First-principles data

## IrRh3Th2Si4 (P-4m2)
DFT-r2SCAN results
N(EF) including spin-orbit coupling: 0.54 per eV per atom

## ZrTi2B6 (P6/mmm)
DFT-r2SCAN results
mean Bader atomic volume of zirconium: 11.1 Å3
mean Bader atomic volume of titanium: 8.7 Å3
mean Bader atomic volume of boron: 9.0 Å3

## Sr2As6O11 (P1)
DFT-r2SCAN results
incompressibility: 35 GPa

## InTi2N MAX phase, (10-10) plane strained biaxially by -0.8%
DFT-r2SCAN results
cell volume per atom: 14.2 Å³/atom

## Ga3Au2Ba (P6/mmm)
DFT-r2SCAN results
bare intraband plasma frequency ħω_p: 6.34 eV
lowest bare plasma energy over all polarisations: 6.05 eV
energy of the lowest plasmon mode: 11.46 eV
−Re(ε)/Im(ε) at a wavelength of 633 nm: 0.69
solar absorptance αs (opaque): 28 %
light transmittance τv of a 10 nm layer: 26 %

## PtS2O6F2 (P-3)
r2SCAN+rVV10 results
electron effective mass mn* (density of states): 23 m₀
300 K effective density of conduction-band states NC: 2.8e+21 cm⁻³
gap to the next-higher conduction band in the same spin channel: 0.00 eV
energy separation to the opposite-spin conduction band minimum: 1.42 eV
effective mass of holes: 4.0 m₀
m*_DOS,h: 6.8 m₀

## CrMoW (I4mm)
DFT-r2SCAN results
spectral reflectance R(λ) at 450 nm: 60 %
spectral reflectance R(λ) at 550 nm: 60 %
spectral reflectance R(λ) at 633 nm: 58 %
spectral reflectance R(λ) at 650 nm: 57 %

## Pd3Pt4 (Immm), (010) facet, 5.9 Å slab
HISS results
computed Eg: 0.00 eV

## LiHg2AlSe4 (I-4)
HSE12+SOC results
electron effective mass: 0.17 m₀

## ScAuBa2O6 (Fm-3m)
DFT-r2SCAN results
square root of the per-axis mean-square displacement (MSD) of Ba at 0 K: 0.034 Å
square root of the per-axis mean-square displacement (MSD) of Au at 0 K: 0.024 Å
square root of the per-axis mean-square displacement (MSD) of Sc at 0 K: 0.040 Å
square root of the per-axis mean-square displacement (MSD) of O at 0 K: 0.059 Å

## Y4ZnSn3 (Pmm2)
DFT-r2SCAN results
electron occupation of the 4d subshell per yttrium atom: 2.1
occupied Y 4d band center relative to the Fermi level: -1.69 eV
electron occupation of the 3d subshell per zinc atom: 9.9
occupied Zn 3d band center relative to the Fermi level: -7.09 eV
electron occupation of the 5s subshell per tin atom: 1.3
occupied Sn 5s band center relative to the Fermi level: -7.65 eV

## AgBaP (P6_3/mmc)
HSE06 with spin–orbit coupling results
number density of carriers of each sign without doping at 600 K: 3.4e+16 cm⁻³
number density of carriers of each sign without doping at 900 K: 7.9e+17 cm⁻³

## Cs5AmO6 (C2/m)
DFT-HSE06 results
computed min. direct gap: 1.98 eV

## CoMnGe (P4/nmm)
DFT-r2SCAN results
computed Eg: 0.00 eV

## R-3 Y6WO12(10-11) on I-42d SiO2(101)
r2SCAN+rVV10 results
shortest nearest-neighbor distance across the interface: 1.60 Å

## Zn2NiTi (I4/mmm)
DFT-r2SCAN results
D_calc: 7.35 g/cm^3

## ScCl (R-3m), sheet, 1 layer
TM results
electron work function: 4.39 eV

## AlTlSiO4 (Pnma), point defect Eu(Tl), at the allowed chemical potentials that minimize its formation energy
r2SCAN with HSE06 band edges results
remark: further charges may be stable
energy of formation for net charge +2 with the electron chemical potential at the VBM: -4.19 eV
energy of formation for net charge +1 with the electron chemical potential at the VBM: -2.65 eV

## ScLaLi2Te4 (P2/m)
DFT-r2SCAN results
length of lattice vector a: 7.480 Å
lattice constant b: 4.367 Å
unit cell dimension c: 7.596 Å
D_calc: 5.029 g/cm^3
mean nearest-neighbour (NN) spacing: 3.026 Å
∠(a, c) of the conventional cell: 109.6 deg

## alpha-GaN, As(N)–Li(Ga) complex
DFT-HSE06 results
remark: As_N–Li_Ga(+4) can rearrange into a lower defect; As_N–Li_Ga(+4) may not be converged; As_N–Li_Ga can rearrange into a lower defect; a lower state of As_N–Li_Ga(+4) may be missing
binding energy of the complex for (As(N)-Li(Ga))^{4+} formed from As(N)^{+} + Li(Ga)^{+} + 2 h⁺ (energy released on pairing): 4.20 eV

## ZrHfCGe (P-6m2)
TM results
DOS within ~0.2 eV of EF: 0.341 states/eV per atom

## CdHgSe2 (R3m), in the HgZnSe2 lattice
optB88-vdW results
computed Eg: 0.00 eV

## Sr2H2S (P-3m1)
DFT-r2SCAN results
me* in the ab plane: 0.68 m₀
electron effective mass along [001]: 0.56 m₀

## W2TeSeS2 (Pm)
r2SCAN+rVV10 results
formation enthalpy: -0.61 eV/atom